Within r2SCAN+SOC, CuAu-I ordered In<sub>0.5</sub>Ga<sub>0.5</sub>As (remark: The undoped crystal's own electrons and holes change the coefficient by 10 μV/K or more up to 10¹⁸ per cm³ at 600 K and up to 10¹⁹ at 900 K, and the second set's often at heavier doping and lower temperature too. Those values, of which some even have their sign reversed, hang on the gap, and on giving electrons and holes the same relaxation time. r2SCAN usually makes a gap too narrow. HSE06 gives these bands a gap of 0.59 eV) is found to have a 300 K thermoelectric power (TEP) without doping of -389 μV K⁻¹, a 600 K thermoelectric power (TEP) without doping of -198 μV K⁻¹ and a 900 K thermoelectric power (TEP) without doping of -135 μV K⁻¹.
AgCuAl2Se4 in I-42m was studied in r2SCAN+SOC (remark: The undoped crystal's own electrons and holes change the coefficient by 10 μV/K or more up to 10¹⁸ per cm³ at 900 K, and the second set's often at heavier doping and lower temperature too. Those values hang on the gap, and on giving electrons and holes the same relaxation time. r2SCAN usually makes a gap too narrow. HSE06 gives these bands a gap of 1.68 eV), where its 600 K thermoelectric power (TEP) without doping equals -678 μV K⁻¹ and its 900 K thermoelectric power (TEP) without doping equals -470 μV K⁻¹.
Within r2SCAN+SOC, BaPd<sub>2</sub>P<sub>4</sub> in I4/mmm, no. 139 (remark: The undoped crystal's own electrons and holes change the coefficient by 10 μV/K or more up to 10²¹ per cm³ at 300 K, up to 10²¹ at 600 K and up to 10²¹ at 900 K, and the second set's often at heavier doping and lower temperature too. Those values hang on the overlap, and on giving electrons and holes the same relaxation time. r2SCAN can close a real gap. HSE06 gives these bands no gap) is found to have an intrinsic Seebeck coefficient along the a axis at 300 K of 25 μV K⁻¹, an intrinsic Seebeck coefficient along the a axis at 600 K of 36 μV K⁻¹, an intrinsic Seebeck coefficient along the a axis at 900 K of 33 μV K⁻¹, an intrinsic c-axis thermopower at 300 K of 15 μV K⁻¹, an intrinsic c-axis thermopower at 600 K of 23 μV K⁻¹ and an intrinsic c-axis thermopower at 900 K of 23 μV K⁻¹.
TaCoGe in Pnma, no. 62 was studied in r2SCAN+SOC (remark: The undoped crystal's own electrons and holes change the coefficient by 10 μV/K or more up to 10²¹ per cm³ at 300 K, up to 10²¹ at 600 K and up to 10²¹ at 900 K, and the second set's often at heavier doping and lower temperature too. Those values, of which some even have their sign reversed, hang on the overlap, and on giving electrons and holes the same relaxation time. HSE06 gives these bands no gap), where its intrinsic c-axis thermopower at 300 K equals -3 μV K⁻¹, its intrinsic c-axis thermopower at 600 K equals -12 μV K⁻¹ and its intrinsic c-axis thermopower at 900 K equals -12 μV K⁻¹.
Cu<sub>2</sub>C<sub>3</sub>N<sub>3</sub>H<sub>3</sub>I<sub>2</sub> in Cmc2<sub>1</sub>, no. 36 was studied in r2SCAN+SOC (remark: The undoped crystal's own electrons and holes change the coefficient by 10 μV/K or more up to 10¹⁹ per cm³ at 900 K, and the second set's often at heavier doping and lower temperature too. Those values hang on the gap, and on giving electrons and holes the same relaxation time. r2SCAN usually makes a gap too narrow. HSE06 gives these bands a gap of 2.00 eV), where its intrinsic Seebeck coefficient along the a axis at 600 K equals 546 μV K⁻¹, its intrinsic Seebeck coefficient along the a axis at 900 K equals 421 μV K⁻¹, its b-axis Seebeck coefficient α<sub>b</sub> (undoped, T = 600 K) equals 282 μV K⁻¹, its b-axis Seebeck coefficient α<sub>b</sub> (undoped, T = 900 K) equals 300 μV K⁻¹, its intrinsic c-axis thermopower at 600 K equals 415 μV K⁻¹ and its intrinsic c-axis thermopower at 900 K equals 322 μV K⁻¹.
Cu<sub>4</sub>CdZnSn<sub>2</sub>S<sub>8</sub> in P-42m, no. 111 was studied in HSE06+SOC, where its 600 K thermoelectric power (TEP) without doping equals -576 μV K⁻¹ and its 900 K thermoelectric power (TEP) without doping equals -365 μV K⁻¹.
TiCoP in Pnma, no. 62 was studied in r2SCAN+SOC (remark: The undoped crystal's own electrons and holes change the coefficient by 10 μV/K or more up to 10²¹ per cm³ at 300 K, up to 10²¹ at 600 K and up to 10²¹ at 900 K, and the second set's often at heavier doping and lower temperature too. Those values, of which some even have their sign reversed, hang on the overlap, and on giving electrons and holes the same relaxation time. r2SCAN can close a real gap. HSE06 gives these bands no gap), where its intrinsic c-axis thermopower at 300 K equals -32 μV K⁻¹, its intrinsic c-axis thermopower at 600 K equals -33 μV K⁻¹ and its intrinsic c-axis thermopower at 900 K equals -28 μV K⁻¹.
Within r2SCAN+SOC, IrSbS in Pca2<sub>1</sub>, no. 29 (remark: The undoped crystal's own electrons and holes change the coefficient by 10 μV/K or more up to 10¹⁸ per cm³ at 900 K, and the second set's often at heavier doping and lower temperature too. Those values hang on the gap, and on giving electrons and holes the same relaxation time. r2SCAN usually makes a gap too narrow. HSE06 gives these bands a gap of 1.79 eV) is found to have a 900 K thermoelectric power (TEP) without doping of -276 μV K⁻¹.
ZnSnAs2 in R3m was studied in r2SCAN+SOC (remark: The undoped crystal's own electrons and holes change the coefficient by 10 μV/K or more up to 10¹⁹ per cm³ at 300 K, up to 10²⁰ at 600 K and up to 10²⁰ at 900 K, and the second set's often at heavier doping and lower temperature too. Those values, of which some even have their sign reversed, hang on the gap, and on giving electrons and holes the same relaxation time. r2SCAN usually makes a gap too narrow. HSE06 gives these bands a gap of 0.04 eV), where its intrinsic Seebeck coefficient along the a axis at 300 K equals -50 μV K⁻¹, its intrinsic Seebeck coefficient along the a axis at 600 K equals -60 μV K⁻¹, its intrinsic Seebeck coefficient along the a axis at 900 K equals -60 μV K⁻¹, its intrinsic c-axis thermopower at 300 K equals -170 μV K⁻¹, its intrinsic c-axis thermopower at 600 K equals -185 μV K⁻¹ and its intrinsic c-axis thermopower at 900 K equals -177 μV K⁻¹.
Within r2SCAN+SOC, Ag<sub>4</sub>ZrSe<sub>4</sub> in I-42m, no. 121 is found to have an intrinsic Seebeck coefficient along the a axis at 900 K of -460 μV K⁻¹ and an intrinsic c-axis thermopower at 900 K of -639 μV K⁻¹.
FeSi-type rhodium monosilicide was studied in r2SCAN+SOC (remark: The undoped crystal's own electrons and holes change the coefficient by 10 μV/K or more up to 10²¹ per cm³ at 300 K, up to 10²¹ at 600 K and up to 10²¹ at 900 K, and the second set's often at heavier doping and lower temperature too. Those values hang on the overlap, and on giving electrons and holes the same relaxation time. HSE06 gives these bands no gap), where its 300 K thermoelectric power (TEP) without doping equals 15 μV K⁻¹, its 600 K thermoelectric power (TEP) without doping equals 23 μV K⁻¹ and its 900 K thermoelectric power (TEP) without doping equals 22 μV K⁻¹.
Be<sub>2</sub>Sn<sub>2</sub>As<sub>3</sub>P in C2, no. 5 was studied in r2SCAN+SOC (remark: The undoped crystal's own electrons and holes change the coefficient by 10 μV/K or more up to 10¹⁸ per cm³ at 900 K, and the second set's often at heavier doping and lower temperature too. Those values hang on the gap, and on giving electrons and holes the same relaxation time. r2SCAN usually makes a gap too narrow. HSE06 gives these bands a gap of 1.26 eV), where its Seebeck coefficient along the most conductive principal axis at 600 K without doping equals -60 μV K⁻¹, its Seebeck coefficient along the most conductive principal axis at 900 K without doping equals -44 μV K⁻¹, its Seebeck coefficient α without doping (second most conductive axis, T = 600 K) equals -146 μV K⁻¹, its Seebeck coefficient α without doping (second most conductive axis, T = 900 K) equals -95 μV K⁻¹, its undoped Seebeck coefficient along the third-best conducting direction at 600 K equals 414 μV K⁻¹ and its undoped Seebeck coefficient along the third-best conducting direction at 900 K equals 318 μV K⁻¹.
Ag4SiO4 in P42/n was studied in HSE06+SOC, where its intrinsic Seebeck coefficient along the a axis at 900 K equals -345 μV K⁻¹ and its intrinsic c-axis thermopower at 900 K equals -385 μV K⁻¹.
Within r2SCAN+SOC, BaZnBi2 in I4/mmm (remark: The undoped crystal's own electrons and holes change the coefficient by 10 μV/K or more up to 10²⁰ per cm³ at 300 K, up to 10²¹ at 600 K and up to 10²¹ at 900 K, and the second set's often at heavier doping and lower temperature too. Those values, of which some even have their sign reversed, hang on the overlap, and on giving electrons and holes the same relaxation time. r2SCAN can close a real gap. HSE06 gives these bands no gap) is found to have an intrinsic Seebeck coefficient along the a axis at 300 K of 35 μV K⁻¹, an intrinsic Seebeck coefficient along the a axis at 600 K of 2 μV K⁻¹, an intrinsic Seebeck coefficient along the a axis at 900 K of -20 μV K⁻¹, an intrinsic c-axis thermopower at 300 K of -61 μV K⁻¹, an intrinsic c-axis thermopower at 600 K of -32 μV K⁻¹ and an intrinsic c-axis thermopower at 900 K of -9 μV K⁻¹.
Within HSE06+SOC, ilmenite-type CuVO<sub>3</sub> in R-3, no. 148 is found to have an intrinsic Seebeck coefficient along the a axis at 900 K of -327 μV K⁻¹ and an intrinsic c-axis thermopower at 900 K of 52 μV K⁻¹.